Crystal  Space group  Functional  ΔE(VB1–VB2) [eV]
LiBC4N4  P-43m  DFT-r2SCAN  0.00